Ba₂Ir₂NSn₂ (C2/m) was studied in r2SCAN, where its G equals 24.1 GPa, its Young's modulus of elasticity equals 63.4 GPa, its Poisson's ratio ν equals 0.31, its mass per unit volume equals 8.38 g/cm^3, its bulk modulus of elasticity equals 54.3 GPa and its universal anisotropy index (5G_V/GR + KV/KR − 6) equals 0.45.
GaO₆TeY (P3̄1c) was studied in r2SCAN, where its G equals 78.4 GPa, its Young's modulus of elasticity equals 202 GPa, its Poisson's ratio ν equals 0.29, its mass per unit volume equals 5.76 g/cm^3, its bulk modulus of elasticity equals 157 GPa and its universal anisotropy index (5G_V/GR + KV/KR − 6) equals 0.58.
Ge₆Ta₂W (C222) was studied in r2SCAN, where its G equals 121 GPa, its Young's modulus of elasticity equals 293 GPa, its Poisson's ratio ν equals 0.21, its mass per unit volume equals 11.5 g/cm^3, its bulk modulus of elasticity equals 169 GPa and its universal anisotropy index (5G_V/GR + KV/KR − 6) equals 0.09.
Within r2SCAN, CuIrRuSi (F4̄3m) is found to have a G of 116 GPa, a Young's modulus of elasticity of 306 GPa, a Poisson's ratio ν of 0.32, a mass per unit volume of 12.7 g/cm^3, a bulk modulus of elasticity of 277 GPa and a universal anisotropy index (5G_V/GR + KV/KR − 6) of 0.06.
B₂Mn₂Th (I4/mmm) was studied in r2SCAN, where its G equals 98 GPa and its Young's modulus of elasticity equals 236 GPa.
Y4O(NO3)(OH)9 (P21) was studied in r2SCAN, where its G equals 36.3 GPa, its Young's modulus of elasticity equals 92.9 GPa, its Poisson's ratio ν equals 0.28, its mass per unit volume equals 3.57 g/cm^3, its bulk modulus of elasticity equals 69.9 GPa and its universal anisotropy index (5G_V/GR + KV/KR − 6) equals 0.06.
B₂₄ReTi₁₁ (R3̄m) was studied in r2SCAN, where its G equals 258 GPa and its Young's modulus of elasticity equals 586 GPa.
Within r2SCAN, GePr₅Si₂ (I4/mcm) is found to have a G of 31.4 GPa, a Young's modulus of elasticity of 79.8 GPa, a Poisson's ratio ν of 0.27, a mass per unit volume of 6.28 g/cm^3, a bulk modulus of elasticity of 55.8 GPa and a universal anisotropy index (5G_V/GR + KV/KR − 6) of 0.29.
Na₄CP₂O₇·2H₂O (P4̄) was studied in r²SCAN+rVV10, where its G equals 21.9 GPa, its Young's modulus of elasticity equals 56.0 GPa, its Poisson's ratio ν equals 0.28, its mass per unit volume equals 2.34 g/cm^3, its bulk modulus of elasticity equals 41.6 GPa and its universal anisotropy index (5G_V/GR + KV/KR − 6) equals 0.33.
LaPdSi (I4₁md) was studied in r2SCAN, where its G equals 33.0 GPa, its Young's modulus of elasticity equals 89.1 GPa, its Poisson's ratio ν equals 0.35, its mass per unit volume equals 6.75 g/cm^3, its bulk modulus of elasticity equals 98.5 GPa and its universal anisotropy index (5G_V/GR + KV/KR − 6) equals 0.11.
Ni₂O₇V₂ (C2/m) was studied in r²SCAN+U, where its G equals 49.2 GPa, its Young's modulus of elasticity equals 132 GPa, its Poisson's ratio ν equals 0.34, its mass per unit volume equals 4.24 g/cm^3, its bulk modulus of elasticity equals 133 GPa and its universal anisotropy index (5G_V/GR + KV/KR − 6) equals 0.27.
In₂Ni₃Te₂ (R3̄m) was studied in r2SCAN, where its G equals 31.3 GPa, its Young's modulus of elasticity equals 81.5 GPa, its Poisson's ratio ν equals 0.30, its mass per unit volume equals 8.16 g/cm^3, its bulk modulus of elasticity equals 67.8 GPa and its universal anisotropy index (5G_V/GR + KV/KR − 6) equals 1.6.